Computed values

Formula & Symmetry & Case & Theory & Remark & Result \\
\hline
Li$_2$Sr$_6$Cr$_2$ON$_8$ & P$\bar{1}$ & hole transport & r2SCAN with spin–orbit coupling & - & Seebeck coefficient α for a doping density of 1e+18/cm³ at 600 K 770 μV/K; Seebeck coefficient α for a doping density of 1e+19/cm³ at 600 K 572 μV/K; Seebeck coefficient α for a doping density of 1e+20/cm³ at 600 K 374 μV/K; Seebeck coefficient α for a doping density of 1e+21/cm³ at 600 K 177 μV/K \\
BaGe$_2$F$_6$ & C2/c & n-type carriers & HSE06 with spin–orbit coupling & - & Seebeck coefficient α for a doping density of 1e+18/cm³ at 600 K -760 μV/K; Seebeck coefficient α for a doping density of 1e+19/cm³ at 600 K -562 μV/K; Seebeck coefficient α for a doping density of 1e+20/cm³ at 600 K -364 μV/K; Seebeck coefficient α for a doping density of 1e+21/cm³ at 600 K -166 μV/K \\
AgCd$_2$AlTe$_4$ & I$\bar{4}$2m & hole transport & r2SCAN with spin–orbit coupling & - & Seebeck coefficient α for a doping density of 1e+18/cm³ at 600 K 585 μV/K; Seebeck coefficient α for a doping density of 1e+19/cm³ at 600 K 389 μV/K; Seebeck coefficient α for a doping density of 1e+20/cm³ at 600 K 206 μV/K; Seebeck coefficient α for a doping density of 1e+21/cm³ at 600 K 74 μV/K \\
Sc$_2$WO$_6$ & P321 & n-type carriers & r2SCAN with spin–orbit coupling & - & Seebeck coefficient α for a doping density of 1e+18/cm³ at 600 K -674 μV/K; Seebeck coefficient α for a doping density of 1e+19/cm³ at 600 K -476 μV/K; Seebeck coefficient α for a doping density of 1e+20/cm³ at 600 K -279 μV/K; Seebeck coefficient α for a doping density of 1e+21/cm³ at 600 K -101 μV/K \\
BaI2 & P-62m & electrons & HSE06 with spin–orbit coupling & - & Seebeck coefficient α for a doping density of 1e+18/cm³ at 600 K -500 μV/K; Seebeck coefficient α for a doping density of 1e+19/cm³ at 600 K -304 μV/K; Seebeck coefficient α for a doping density of 1e+20/cm³ at 600 K -129 μV/K \\
Ag$_2$MgScF$_7$ & Imm2 & n-type carriers & r2SCAN with spin–orbit coupling & - & Seebeck coefficient α for a doping density of 1e+18/cm³ at 600 K -520 μV/K; Seebeck coefficient α for a doping density of 1e+19/cm³ at 600 K -324 μV/K; Seebeck coefficient α for a doping density of 1e+20/cm³ at 600 K -144 μV/K \\
RbCuPdSe$_5$ & P2$_1$/m & hole transport & r2SCAN with spin–orbit coupling & The undoped crystal's own electrons and holes change the coefficient by 10 μV/K or more up to 10¹⁸ per cm³ at 900 K, and the second set's often at heavier doping and lower temperature too. Those values hang on the gap, and on giving electrons and holes the same relaxation time. r2SCAN usually makes a gap too narrow. HSE06 gives these bands a gap of 1.75 eV & Seebeck coefficient α for a doping density of 1e+18/cm³ at 600 K 719 μV/K; Seebeck coefficient α for a doping density of 1e+19/cm³ at 600 K 521 μV/K; Seebeck coefficient α for a doping density of 1e+20/cm³ at 600 K 324 μV/K; Seebeck coefficient α for a doping density of 1e+21/cm³ at 600 K 138 μV/K \\
Zn$_2$AlO$_2$N & Cmc2$_1$ & hole transport & HSE06 with spin–orbit coupling & - & Seebeck coefficient α for a doping density of 1e+18/cm³ at 600 K 723 μV/K; Seebeck coefficient α for a doping density of 1e+19/cm³ at 600 K 525 μV/K; Seebeck coefficient α for a doping density of 1e+20/cm³ at 600 K 332 μV/K; Seebeck coefficient α for a doping density of 1e+21/cm³ at 600 K 178 μV/K \\
As$_2$Te$_2$Se & R$\bar{3}$m & hole transport & r2SCAN with spin–orbit coupling & The undoped crystal's own electrons and holes change the coefficient by 10 μV/K or more up to 10¹⁸ per cm³ at 600 K and up to 10¹⁹ at 900 K, and the second set's often at heavier doping and lower temperature too. Those values, of which some even have their sign reversed, hang on the gap, and on giving electrons and holes the same relaxation time. r2SCAN usually makes a gap too narrow. HSE06 gives these bands a gap of 0.61 eV & Seebeck coefficient α for a doping density of 1e+18/cm³ at 600 K 342 μV/K; Seebeck coefficient α for a doping density of 1e+19/cm³ at 600 K 438 μV/K; Seebeck coefficient α for a doping density of 1e+20/cm³ at 600 K 254 μV/K; Seebeck coefficient α for a doping density of 1e+21/cm³ at 600 K 104 μV/K \\
BaCaAs2 & P-62m & electrons & HSE06 with spin–orbit coupling & - & Seebeck coefficient α for a doping density of 1e+18/cm³ at 600 K -484 μV/K; Seebeck coefficient α for a doping density of 1e+19/cm³ at 600 K -401 μV/K; Seebeck coefficient α for a doping density of 1e+20/cm³ at 600 K -213 μV/K; Seebeck coefficient α for a doping density of 1e+21/cm³ at 600 K -31 μV/K \\
SrCa$_6$O(PO$_4$)$_4$ & R$\bar{3}$m & hole transport & HSE06 with spin–orbit coupling & The holes are so heavy that they may hop rather than move in bands, which the calculation assumes & Seebeck coefficient α for a doping density of 1e+18/cm³ at 600 K 815 μV/K; Seebeck coefficient α for a doping density of 1e+19/cm³ at 600 K 617 μV/K; Seebeck coefficient α for a doping density of 1e+20/cm³ at 600 K 418 μV/K; Seebeck coefficient α for a doping density of 1e+21/cm³ at 600 K 213 μV/K \\
BaAl$_4$O$_7$ & Pnma & n-type carriers & r2SCAN with spin–orbit coupling & - & Seebeck coefficient α for a doping density of 1e+18/cm³ at 600 K -474 μV/K; Seebeck coefficient α for a doping density of 1e+19/cm³ at 600 K -279 μV/K; Seebeck coefficient α for a doping density of 1e+20/cm³ at 600 K -113 μV/K \\
lutetium pyrogermanate & C2/m & n-type carriers & r2SCAN with spin–orbit coupling & - & Seebeck coefficient α for a doping density of 1e+18/cm³ at 600 K -470 μV/K; Seebeck coefficient α for a doping density of 1e+19/cm³ at 600 K -276 μV/K; Seebeck coefficient α for a doping density of 1e+20/cm³ at 600 K -108 μV/K \\
CaAg$_2$MgF$_6$ & P2$_1$/c & hole transport & r2SCAN with spin–orbit coupling & The holes are so heavy that they may hop rather than move in bands, which the calculation assumes & Seebeck coefficient α for a doping density of 1e+18/cm³ at 600 K 886 μV/K; Seebeck coefficient α for a doping density of 1e+19/cm³ at 600 K 688 μV/K; Seebeck coefficient α for a doping density of 1e+20/cm³ at 600 K 490 μV/K; Seebeck coefficient α for a doping density of 1e+21/cm³ at 600 K 292 μV/K \\
rock-salt lanthanum nitride & Fm$\bar{3}$m & hole transport & r2SCAN with spin–orbit coupling & The undoped crystal's own electrons and holes change the coefficient by 10 μV/K or more up to 10¹⁹ per cm³ at 300 K, up to 10²⁰ at 600 K and up to 10²⁰ at 900 K, and the second set's often at heavier doping and lower temperature too. Those values, of which some even have their sign reversed, hang on the gap, and on giving electrons and holes the same relaxation time. r2SCAN usually makes a gap too narrow. HSE06 gives these bands a gap of 0.65 eV & Seebeck coefficient α for a doping density of 1e+18/cm³ at 600 K -74 μV/K; Seebeck coefficient α for a doping density of 1e+19/cm³ at 600 K -33 μV/K; Seebeck coefficient α for a doping density of 1e+20/cm³ at 600 K 204 μV/K; Seebeck coefficient α for a doping density of 1e+21/cm³ at 600 K 130 μV/K \\
C$_2$H$_6$Ag$_2$N$_{12}$ & C2/c & hole transport & HSE06 with spin–orbit coupling & - & Seebeck coefficient α for a doping density of 1e+18/cm³ at 600 K 638 μV/K; Seebeck coefficient α for a doping density of 1e+19/cm³ at 600 K 440 μV/K; Seebeck coefficient α for a doping density of 1e+20/cm³ at 600 K 245 μV/K; Seebeck coefficient α for a doping density of 1e+21/cm³ at 600 K 89 μV/K \\
Ba2Cu2HfS5 & C2/m & electrons & HSE06 with spin–orbit coupling & - & Seebeck coefficient α for a doping density of 1e+18/cm³ at 600 K -550 μV/K; Seebeck coefficient α for a doping density of 1e+19/cm³ at 600 K -354 μV/K; Seebeck coefficient α for a doping density of 1e+20/cm³ at 600 K -175 μV/K; Seebeck coefficient α for a doping density of 1e+21/cm³ at 600 K -47 μV/K \\
Sr$_3$B$_6$O$_{11}$F$_2$ & P2$_1$ & hole transport & HSE06 with spin–orbit coupling & The holes are so heavy that they may hop rather than move in bands, which the calculation assumes & Seebeck coefficient α for a doping density of 1e+18/cm³ at 600 K 770 μV/K; Seebeck coefficient α for a doping density of 1e+19/cm³ at 600 K 571 μV/K; Seebeck coefficient α for a doping density of 1e+20/cm³ at 600 K 372 μV/K; Seebeck coefficient α for a doping density of 1e+21/cm³ at 600 K 165 μV/K \\
AuAlS$_2$ & P6$_3$/mmc & n-type carriers & HSE06 with spin–orbit coupling & - & Seebeck coefficient α for a doping density of 1e+18/cm³ at 600 K -525 μV/K; Seebeck coefficient α for a doping density of 1e+19/cm³ at 600 K -328 μV/K; Seebeck coefficient α for a doping density of 1e+20/cm³ at 600 K -148 μV/K \\
B4 magnesium selenide & - & hole transport & HSE06 with spin–orbit coupling & - & Seebeck coefficient α for a doping density of 1e+18/cm³ at 600 K 668 μV/K; Seebeck coefficient α for a doping density of 1e+19/cm³ at 600 K 470 μV/K; Seebeck coefficient α for a doping density of 1e+20/cm³ at 600 K 278 μV/K; Seebeck coefficient α for a doping density of 1e+21/cm³ at 600 K 118 μV/K \\
SbOF$_3$ & P$\bar{1}$ & n-type carriers & r2SCAN with spin–orbit coupling & - & Seebeck coefficient α for a doping density of 1e+18/cm³ at 600 K -542 μV/K; Seebeck coefficient α for a doping density of 1e+19/cm³ at 600 K -345 μV/K; Seebeck coefficient α for a doping density of 1e+20/cm³ at 600 K -162 μV/K; Seebeck coefficient α for a doping density of 1e+21/cm³ at 600 K -45 μV/K \\
CuAu-ordered CuAlSe2 & P-4m2 & electrons & HSE06 with spin–orbit coupling & - & Seebeck coefficient α for a doping density of 1e+18/cm³ at 600 K -394 μV/K; Seebeck coefficient α for a doping density of 1e+19/cm³ at 600 K -206 μV/K; Seebeck coefficient α for a doping density of 1e+20/cm³ at 600 K -74 μV/K \\
Ti$_2$NiRuSb$_2$ & I$\bar{4}$2d & hole transport & HSE06 with spin–orbit coupling & - & Seebeck coefficient α for a doping density of 1e+18/cm³ at 600 K 673 μV/K; Seebeck coefficient α for a doping density of 1e+19/cm³ at 600 K 490 μV/K; Seebeck coefficient α for a doping density of 1e+20/cm³ at 600 K 300 μV/K; Seebeck coefficient α for a doping density of 1e+21/cm³ at 600 K 142 μV/K \\
MgSiF6 & R-3 & electrons & r2SCAN with spin–orbit coupling & - & Seebeck coefficient α for a doping density of 1e+18/cm³ at 600 K -510 μV/K; Seebeck coefficient α for a doping density of 1e+19/cm³ at 600 K -314 μV/K; Seebeck coefficient α for a doping density of 1e+20/cm³ at 600 K -136 μV/K \\
CaTiWO$_6$ & P$\bar{3}$1c & n-type carriers & HSE06 with spin–orbit coupling & The electrons are so heavy that they may hop rather than move in bands, which the calculation assumes & Seebeck coefficient α for a doping density of 1e+18/cm³ at 600 K -878 μV/K; Seebeck coefficient α for a doping density of 1e+19/cm³ at 600 K -680 μV/K; Seebeck coefficient α for a doping density of 1e+20/cm³ at 600 K -481 μV/K; Seebeck coefficient α for a doping density of 1e+21/cm³ at 600 K -285 μV/K \\
pyrargyrite Ag3SbS3 & R3c & electrons & HSE06 with spin–orbit coupling & - & Seebeck coefficient α for a doping density of 1e+18/cm³ at 600 K -598 μV/K; Seebeck coefficient α for a doping density of 1e+19/cm³ at 600 K -402 μV/K; Seebeck coefficient α for a doping density of 1e+20/cm³ at 600 K -216 μV/K; Seebeck coefficient α for a doping density of 1e+21/cm³ at 600 K -75 μV/K \\
AgHgPS$_4$ & Pc & n-type carriers & r2SCAN with spin–orbit coupling & - & Seebeck coefficient α for a doping density of 1e+18/cm³ at 600 K -444 μV/K; Seebeck coefficient α for a doping density of 1e+19/cm³ at 600 K -252 μV/K; Seebeck coefficient α for a doping density of 1e+20/cm³ at 600 K -103 μV/K; Seebeck coefficient α for a doping density of 1e+21/cm³ at 600 K -68 μV/K \\
Cu$_2$HgSiSeS$_3$ & Cm & hole transport & r2SCAN with spin–orbit coupling & The undoped crystal's own electrons and holes change the coefficient by 10 μV/K or more up to 10¹⁸ per cm³ at 600 K and up to 10¹⁹ at 900 K, and the second set's often at heavier doping and lower temperature too. Those values, of which some even have their sign reversed, hang on the gap, and on giving electrons and holes the same relaxation time. r2SCAN usually makes a gap too narrow. HSE06 gives these bands a gap of 1.39 eV & Seebeck coefficient α for a doping density of 1e+18/cm³ at 600 K 597 μV/K; Seebeck coefficient α for a doping density of 1e+19/cm³ at 600 K 539 μV/K; Seebeck coefficient α for a doping density of 1e+20/cm³ at 600 K 347 μV/K; Seebeck coefficient α for a doping density of 1e+21/cm³ at 600 K 174 μV/K \\
LaIrO3 & Pnma & holes & HSE06 with spin–orbit coupling & - & Seebeck coefficient α for a doping density of 1e+18/cm³ at 600 K 696 μV/K; Seebeck coefficient α for a doping density of 1e+19/cm³ at 600 K 498 μV/K; Seebeck coefficient α for a doping density of 1e+20/cm³ at 600 K 303 μV/K; Seebeck coefficient α for a doping density of 1e+21/cm³ at 600 K 134 μV/K \\
Y(SeO4)F & C2/m & holes & r2SCAN with spin–orbit coupling & The holes are so heavy that they may hop rather than move in bands, which the calculation assumes & Seebeck coefficient α for a doping density of 1e+18/cm³ at 600 K 829 μV/K; Seebeck coefficient α for a doping density of 1e+19/cm³ at 600 K 631 μV/K; Seebeck coefficient α for a doping density of 1e+20/cm³ at 600 K 432 μV/K; Seebeck coefficient α for a doping density of 1e+21/cm³ at 600 K 232 μV/K \\
Na$_5$MoO$_4$N & Cmcm & n-type carriers & r2SCAN with spin–orbit coupling & - & Seebeck coefficient α for a doping density of 1e+18/cm³ at 600 K -737 μV/K; Seebeck coefficient α for a doping density of 1e+19/cm³ at 600 K -538 μV/K; Seebeck coefficient α for a doping density of 1e+20/cm³ at 600 K -340 μV/K; Seebeck coefficient α for a doping density of 1e+21/cm³ at 600 K -146 μV/K \\
CdSeO$_4$·H$_2$O & P2$_1$/c & n-type carriers & r2SCAN with spin–orbit coupling & - & Seebeck coefficient α for a doping density of 1e+18/cm³ at 600 K -477 μV/K; Seebeck coefficient α for a doping density of 1e+19/cm³ at 600 K -282 μV/K; Seebeck coefficient α for a doping density of 1e+20/cm³ at 600 K -113 μV/K \\